Ta₂NiBe₃ (No. 166), (011̄5) face by r²SCAN → WF 4.32 eV
K2GaInO4 (P2/m) by MACE-MPA-0+D3(BJ) (machine-learned potential) → atomic volume 13.5 A^3/atom